First-principles data

Crystal & Symmetry & Method & S_298.15 [J/(mol K)] \\
\hline
trigonal Ag$_2$AuIn & P$\bar{3}$m1 & GGA-PBEsol & 190.88 \\
tetragonal CdKSb & P4/nmm & GGA-PBEsol & 139.71 \\
rhombohedral Ga$_2$NP & R3m & PET-OMAD-S (machine-learned potential) & 90.84 \\
hexagonal NNaSn & P6$_3$mc & GGA-PBEsol & 81.00 \\